With r²SCAN, we obtain for ZnGa5Al (P4/mmm) a volume of the unit cell of 123.4 Å³, a number of atoms in the cell of 7 and a volume per atom of 17.63 Å³.
Calculations on Zr₂MoPd (P4/mmm) with r2SCAN+SOC yield a cell volume (4 atoms) of 74.09 Å³.
Calculations on SC16 GaAs (Pa-3) with LDA yield a conventional cell volume of 327.0 Å³ and a number of formula units Z of 8.
With LDA, we obtain for WAlO₄ (Cmmm) a unit-cell volume of 117.0 Å³, a number of formula units Z of 2 and a volume per atom of 9.747 Å³.
With r2SCAN+rVV10, we obtain for HgWSe₂ (P6̄m2) a unit-cell volume (Z = 1) of 90.16 Å³.
Calculations on Ti3S (R-3c) with MS1 yield a unit-cell volume (hexagonal axes, Z = 6) of 411.3 Å³.
With PET-OMat-S (machine-learned potential), we obtain for NbTa₂Mo₆ (P3̄1m) a unit cell volume (Z = 1) of 148.6 Å³.
Calculations on Li₂RaTiSe₄ (I4̄2m) with HSE yield a volume of the conventional unit cell of 432.9 Å³ and a number of formula units Z of 2.
With SevenNet-l3i5+D3(BJ) (machine-learned potential), we obtain for Pb₂ScNbO₆ (Amm2) a unit cell volume (20 atoms) of 280.9 Å³ and a volume per atom of 14.05 Å³.
With r²SCAN, we obtain for Cu₃SiTe₃ (P3̄1m) a cell volume V (Z = 2) of 329.3 Å³ and a volume per atom of 23.52 Å³.
Calculations on Ag₃Zn₃Al₂ (C2/m) with GGA-PBEsol yield a unit-cell volume of 250.9 Å³, a number of formula units Z of 2 and a volume per atom of 15.68 Å³.
With MS-B86bl, we obtain for NbAl (P21/m) a unit cell volume of 67.06 Å³ and a number of atoms in the cell of 4.